Ba2HfS2Se2(1 0 0) [I4/mmm], 12.3 Å thick film
functional: hybrid DFT (HSE06)
average nearest-neighbor distance: 2.744 Å
separation of the film's two opposite outermost atomic planes: 10.29 Å
shortest interatomic distance: 2.372 Å

C18H28CoN6O12 [P-1]
functional: r²SCAN+rVV10
formation energy: -0.52 eV atom⁻¹

Co3O2F4 [P21/c], T = 600 K
functional: r²SCAN+U
a-axis κ_ph within one 100 nm crystallite: 2.8 W/(m·K)
single-grain lattice thermal conductivity κ_l (b axis, 100 nm grain): 2.9 W/(m·K)
κ_L ∥ c (within one 100 nm grain): 4.0 W/(m·K)

Ra2PbO4 [I4/mmm], at 300 K
functional: DFT (r2SCAN)
lattice thermal conductivity along the a axis: 2.8 W/(m·K)
lattice thermal conductivity along the b axis: 2.8 W/(m·K)
c-axis lattice thermal conductivity: 2.5 W/(m·K)

SeIBr [Cm]
functional: r²SCAN+rVV10 shifted to the HSE06 gap
n_∞: 2.59
clamped-ion dielectric permittivity ε(∞): 6.69
refractive index at 589 nm: 3.04
long-wavelength birefringence: 0.661
birefringence value (Δn) at λ = 589 nm: 1.216
direct absorption edge (α = 1 μm⁻¹): 1.65 eV

AmTiSi3O9 [P-6c2]
functional: r²SCAN+U
principal component of the electric field gradient at the titanium site: -1.99 ×10²¹ V/m²
EFG asymmetry (Ti): 0.00
Ti quadrupolar coupling constant C_Q (absolute value): 11.9 MHz
highest nuclear quadrupole resonance frequency of titanium: 2.55 MHz
principal component of the electric field gradient at the silicon site: 2.55 ×10²¹ V/m²
EFG asymmetry (Si): 0.67

Li2UNbO6 [P21/c]
functional: hybrid DFT (HSE06)
calculated bandgap energy: 3.28 eV

Pd2CuAg(1 0 4) [P4/mmm]
functional: r²SCAN+rVV10
surface energy γ: 1.69 J m-2

EuPtGa [Pnma], 151Eu Mössbauer resonance
functional: DFT (r2SCAN)
Eu Mössbauer isomer shift with respect to EuF3: -5.6 mm/s
Eu quadrupole coupling constant: 7.11 mm/s
principal component of the electric field gradient at the europium site: 5.66 ×10²¹ V/m²
EFG asymmetry (Eu): 0.17

SrRhSn3 [I4mm]
functional: DFT (r2SCAN)
formation energy: -0.59 eV atom⁻¹

monoclinic HfO2, strained +3.38% in shear between [001] and [010]
functional: CHGNet 0.3.0 (machine-learned potential)
total energy per atom referenced to zero strain: 2.900 meV atom⁻¹
shear stress τ: 2.280 GPa

Ba8As2P3 [Cmmm]
functional: r²SCAN+rVV10
phosphorus 3p occupation number per atom: 4.9
centre of gravity of the occupied P 3p states with respect to the Fermi energy: -2.02 eV

YBO2Te [Cmc21]
functional: DFT (r2SCAN)
maximum phonon wavenumber: 1566 cm-1
highest longitudinal-optic mode frequency at the Brillouin zone centre: 1566 cm-1
average phonon wavenumber: 446 cm-1
Debye temperature Θ_D based on the mean phonon frequency ⟨ω⟩: 856 K
maximum phonon gap: 130 cm-1
zero-point energy (ZPE): 83.0 meV atom⁻¹

ordered BeSnP0.5As1.5 [C2], S_P, substitution level 1/6
functional: hybrid DFT (HSE06)
calculated largest eigenvalue gap in the neighborhood of the Fermi level: 1.301 eV
calculated gap between the highest occupied and lowest unoccupied levels: 0.000 eV

NaTlBe2F6 [C2/c]
functional: DFT (r2SCAN)
energy above the hull (EAH): 17 meV atom⁻¹
E_coh: 4.71 eV atom⁻¹
density ρ: 4.60 g/cc
formation energy with SOC: -3.083 eV atom⁻¹

HfRh6Ge3P [P-6m2]
functional: DFT (r2SCAN)
calculated bandgap energy: 0.00 eV

AcBi3S6 [P21/m]
functional: r²SCAN+rVV10
energy above the hull (EAH): 0.0 meV atom⁻¹
E_coh: 3.98 eV atom⁻¹
density ρ: 6.53 g/cc
formation energy with SOC: -0.886 eV atom⁻¹

Hf3Zr2Ga3 [P63/mcm]
functional: DFT (r2SCAN)
Hf 5d partial density of states at the Fermi level per eV per Hf atom: 0.83
Zr 4d partial density of states at the Fermi level per eV per Zr atom: 0.91
Ga 4s partial density of states at the Fermi level per eV per Ga atom: 0.007
Ga 4p partial density of states at the Fermi level per eV per Ga atom: 0.12

ZnCrO4 [P21/c]
functional: DFT (r2SCAN)
Bader volume averaged over Zn sites: 9.6 Å³
Bader volume averaged over Cr sites: 7.0 Å³
Bader volume averaged over O sites: 14.9 Å³

MgMn4Ta4Nb4O24 [P2]
functional: r²SCAN+U
calculated bandgap energy: 0.53 eV

Zr2VC3 [Immm]
functional: MS-B86bl
formation energy: -0.64 eV atom⁻¹

MgPt7Sb2 [I4/mmm]
functional: DFT (r2SCAN)
C11: 240 GPa
C12: 160 GPa
C13: 149 GPa
C33: 239 GPa
C44: 67.8 GPa
C66: 109 GPa

tetragonal AlInAs2 (100) [zincblende (110)] with a tetragonal Ca2ZnN2 (001) overlayer
functional: r²SCAN+rVV10 with HSE06 band edges
valence band offset E_v(film) − E_v(substrate): 0.918 eV
conduction band offset E_c(film) − E_c(substrate): 1.12 eV

6H-perovskite Ba3NiIr2O9(0001), terminated by BaO3 over Ir
functional: DFT (r2SCAN)
WF: 3.93 eV

CaWO4 [I41/amd]
functional: hybrid DFT (HSE06)
calculated minimum direct band gap: 6.03 eV
calculated SOC-corrected band gap: 6.02 eV
calculated lowest direct energy gap with spin–orbit effects: 6.02 eV

MnAl2Te4 [Fd-3m]
functional: hybrid DFT (HSE06)
calculated bandgap energy: 0.88 eV

LaPdGe2Si [I4mm], -1% biaxial strain parallel to (100)
functional: DFT (r2SCAN)
lattice parameter c: 9.654 Å
density ρ: 7.162 g/cc
average nearest-neighbor distance: 2.596 Å
shortest Ge–neighbor distance in the first coordination shell: 2.499 Å
distance from germanium to the furthest atom in its first coordination sphere: 2.613 Å
lattice strain perpendicular to the (100) planes: 1.226 %

TiRhIr2Al4 [R-3m]
functional: r²SCAN + spin-orbit coupling
m_orb(Ir) for M ∥ a: 0.001 μB

Li6Al5NbO12 [R3m]
functional: DFT (r2SCAN)
formation energy: -2.90 eV atom⁻¹

V4Re [R-3m]
functional: DFT (r2SCAN)
formation energy: -0.26 eV atom⁻¹

CaCu5-type YFe5
functional: DFT (r2SCAN)
yttrium 4d occupation number per atom: 2.3
centre of gravity of the occupied Y 4d states with respect to the Fermi energy: -2.21 eV
iron 3d occupation number per atom: 6.7
centre of gravity of the occupied Fe 3d states with respect to the Fermi energy: -2.41 eV

K3GaO3 [C2/m]
functional: DFT (r2SCAN)
remark: without LO-TO splitting
highest Γ-point phonon frequency: 649 cm-1